Simulation summary

Compound	Symmetry	Theory	Result
HfTa2W3C6	Pm	PET-OMat-S (machine-learned potential)	cell volume 132.6 Å³; number of formula units Z 1; volume per atom 11.05 Å³
Y2Co2Ga	Cmmm	PBEsol	unit cell volume (Z = 2) 183.0 Å³
Cs2Lu2Bi2S	I4/mmm	PBEsol	volume of the unit cell 509.5 Å³; number of formula units Z 2; volume per atom 36.39 Å³
Ti3AlC	Pm-3m	PBE	unit-cell volume (Z = 1) 72.98 Å³; volume per atom 14.60 Å³
Zr2RhZn2In6	P4/mmm	r2SCAN	unit-cell volume 223.2 Å³; number of formula units Z 1
Sn3MgS4	Pm-3m	PET-OMat-S (machine-learned potential)	volume of the conventional unit cell 188.6 Å³; number of atoms in the cell 8
Ti2RuB2	P4/mbm	optB86b-vdW	cell volume (Z = 2) 108.5 Å³; volume per atom 10.85 Å³
Ru5CoNi2	I4/mmm	r2SCAN	cell volume V 201.2 Å³; number of formula units Z 2
Th6Mn23-type Yb6Fe23	Fm-3m	r2SCAN	volume of the unit cell 1735 Å³; number of atoms in the cell 116
LiSnAs	P6_3mc	PBEsol	volume of the conventional unit cell 129.9 Å³; number of formula units Z 2
KAgSe	P6_3/mmc	r2SCAN	unit cell volume 163.7 Å³; number of atoms in the cell 6; volume per atom 27.28 Å³
MoTeO6	Pc	r2SCAN	cell volume V (16 atoms) 196.5 Å³; volume per atom 12.28 Å³
BaCaTi2O6	Fm-3m	PBEsol	unit cell volume 481.8 Å³; number of formula units Z 4; volume per atom 12.05 Å³
HfPtZn	P-62m	PBEsol	cell volume 150.7 Å³; number of formula units Z 3
RbInSn2Se6	P1	r²SCAN+rVV10	volume of the unit cell 312.9 Å³; number of atoms in the cell 10
Ge5Si	Imm2	GFN1-xTB (tight binding)	unit cell volume 287.3 Å³; number of formula units Z 2; volume per atom 23.94 Å³